Computed values

Calculations on CeMn3B2 (space group P6/mmm) with GGA-PBEsol yield a unit cell volume (Z = 1) of 68.44 Å³. With PET-OMat-S (machine-learned potential), we obtain for YFe2Si2 (space group I4/mmm) a volume of the unit cell of 149.0 Å³ and a number of atoms in the cell of 10. Calculations on cubic SrTiO3 with optB88-vdW yield a volume of the conventional unit cell of 60.43 Å³, a number of formula units Z of 1 and a volume per atom of 12.09 Å³. With SevenNet-l3i5 (machine-learned potential), we obtain for RuCo2Ni3Cu2 (space group C2/m) a unit cell volume (16 atoms) of 184.1 Å³. With r²SCAN, we obtain for MnCoIrSi (space group P4/nmm) a cell volume of 97.52 Å³ and a number of formula units Z of 2. With GGA-PBEsol, we obtain for Ta4Sb2AsP (space group P-3m1) a volume of the unit cell (8 atoms) of 151.6 Å³. Calculations on La2Au3Al4Si2 (space group Cmmm) with r²SCAN yield a cell volume V (Z = 2) of 446.4 Å³ and a volume per atom of 20.29 Å³. Calculations on RbBF4 (space group Cmcm) with GGA-PBEsol yield a unit cell volume (Z = 4) of 436.1 Å³.